Formula; Space group; Method; Result
yttrium platinum cadmium phosphide (YPt2CdP); P4/nmm; r2SCAN meta-GGA; "volume of the conventional unit cell (10 atoms) 193.8 Å³; volume per atom 19.38 Å³"
intermetallic BaAu5; P6/mmm; PET-OMat-S (machine-learned potential); volume of the conventional unit cell (Z = 1) 138.0 Å³
intermetallic MnNb4; C2/m; r2SCAN meta-GGA; "volume of the conventional unit cell 165.1 Å³; number of atoms in the cell 10"
barium silver phosphide (BaAgP); P6_3/mmc; MACE-MPA-0 (machine-learned potential); "volume of the conventional unit cell 157.9 Å³; number of formula units Z 2; volume per atom 26.32 Å³"
PrPaO4; R-3m; r2SCAN meta-GGA; "volume of the conventional unit cell (hexagonal axes) 250.9 Å³; number of atoms in the cell 18; volume per atom 13.94 Å³"
3R-molybdenum disulfide; -; DFT-LDA; volume of the conventional unit cell (hexagonal axes, 9 atoms) 151.5 Å³
vanadium boride (V3B4); Immm; r2SCAN meta-GGA; "volume of the conventional unit cell 118.0 Å³; number of atoms in the cell 14; volume per atom 8.430 Å³"
strontium hafnium zirconium oxide (Sr3HfZrO7); I4mm; MACE-MPA-0+D3(BJ) (machine-learned potential); "volume of the conventional unit cell 358.6 Å³; number of formula units Z 2"